Calculations on MgTaCu4 (No. 216) with EAM (force field) yield a longitudinal speed of sound in a polycrystal of 4.161 km/s, a transverse speed of sound in a polycrystal of 2.087 km/s and an elastic Debye temperature of 285.9 K. With DFT (PBEsol), we obtain for K4H4Te3S (No. 1) a longitudinal speed of sound in a polycrystal of 2.742 km/s, a transverse speed of sound in a polycrystal of 1.389 km/s and an elastic Debye temperature of 156.0 K.